{"compound": "cubic Zr3TaC", "space_group": "No. 221", "method": "LDA+SOC", "volume of the unit cell [Å³]": 89.57, "number of formula units Z": 1, "volume per atom [Å³]": 17.91}
{"compound": "rhombohedral In5As2Sb3", "space_group": "No. 160", "method": "WC", "volume of the unit cell (hexagonal axes) [Å³]": 971.8, "number of atoms in the cell": 30}
{"compound": "tetragonal LiMnPO4", "space_group": "No. 113", "method": "DFT-PBEsol", "remark": "not the ground state", "volume of the unit cell [Å³]": 175.4, "number of formula units Z": 2, "volume per atom [Å³]": 12.53}
{"compound": "tetragonal Y3Bi", "space_group": "No. 86", "method": "r²SCAN+rVV10", "volume of the unit cell [Å³]": 987.8, "number of formula units Z": 8, "volume per atom [Å³]": 30.87}
{"compound": "orthorhombic GdAu", "space_group": "No. 63", "method": "DFT (r2SCAN)", "volume of the unit cell [Å³]": 384.8, "number of atoms in the cell": 16}
{"compound": "tetragonal BaCaTi2O6", "space_group": "No. 121", "method": "DFT (r2SCAN)", "volume of the unit cell (20 atoms) [Å³]": 241.0}
{"compound": "BeSiP2", "space_group": "Pmn21", "method": "DFT (r2SCAN)", "volume of the unit cell (Z = 2) [Å³]": 133.8, "volume per atom [Å³]": 16.73}
{"compound": "rhombohedral WAl5", "space_group": "No. 155", "method": "hybrid DFT (HSE06)", "volume of the unit cell (hexagonal axes, 18 atoms) [Å³]": 273.5}
{"compound": "cubic Rb2BiNbO6", "space_group": "No. 225", "method": "DFT (r2SCAN)", "volume of the unit cell [Å³]": 561.8, "number of atoms in the cell": 40}
{"compound": "Na2SnCSiO7", "space_group": "P21/m", "method": "DFT-PBEsol", "volume of the unit cell [Å³]": 319.9, "number of formula units Z": 2, "volume per atom [Å³]": 13.33}
{"compound": "monoclinic C4H9NO4Se", "space_group": "No. 7", "method": "rVV10", "volume of the unit cell (38 atoms) [Å³]": 372.8, "volume per atom [Å³]": 9.810}
{"compound": "monoclinic V4Fe3CoPt2Ni6", "space_group": "No. 5", "method": "DFT-PBEsol", "volume of the unit cell [Å³]": 374.2, "number of atoms in the cell": 32, "volume per atom [Å³]": 11.70}
{"compound": "K3YF6", "space_group": "P21/c", "method": "r²SCAN0", "volume of the unit cell (20 atoms) [Å³]": 366.6, "volume per atom [Å³]": 18.33}
{"compound": "monoclinic MnBrCl", "space_group": "No. 12", "method": "r²SCAN+U+rVV10", "volume of the unit cell [Å³]": 299.2, "number of formula units Z": 4}
{"compound": "orthorhombic CsMnCrS2", "space_group": "No. 66", "method": "DFT (r2SCAN)", "volume of the unit cell [Å³]": 474.2, "number of atoms in the cell": 20}
{"compound": "rhombohedral LaCuN3", "space_group": "No. 166", "method": "DFT (r2SCAN)", "volume of the unit cell (hexagonal axes) [Å³]": 176.2, "number of formula units Z": 3}
{"compound": "tetragonal Y4MgCdGe4", "space_group": "No. 127", "method": "DFT (r2SCAN)", "volume of the unit cell [Å³]": 447.4, "number of formula units Z": 2}
{"compound": "cubic Ba2IrPtS6", "space_group": "No. 225", "method": "LAK", "volume of the unit cell (40 atoms) [Å³]": 923.3}
{"compound": "cubic Ag3AsO4", "space_group": "No. 218", "method": "TPSS", "volume of the unit cell (16 atoms) [Å³]": 235.0, "volume per atom [Å³]": 14.69}
{"compound": "monoclinic SnGe", "space_group": "No. 12", "method": "DFT (LDA)", "volume of the unit cell [Å³]": 180.7, "number of formula units Z": 4, "volume per atom [Å³]": 22.59}
{"compound": "triclinic Na2AmF6", "space_group": "No. 2", "method": "DFT (r2SCAN)", "volume of the unit cell [Å³]": 446.8, "number of formula units Z": 4}
{"compound": "rhombohedral In5Au2Sb7", "space_group": "No. 160", "method": "DFT-PBEsol", "volume of the unit cell (hexagonal axes, 42 atoms) [Å³]": 1367}
{"compound": "CaLa5Sn2", "space_group": "I4/mmm", "method": "DFT (r2SCAN)", "volume of the unit cell [Å³]": 513.0, "number of atoms in the cell": 16}
{"compound": "SrZn2GaSi", "space_group": "I4mm", "method": "TM", "volume of the unit cell [Å³]": 188.3, "number of atoms in the cell": 10}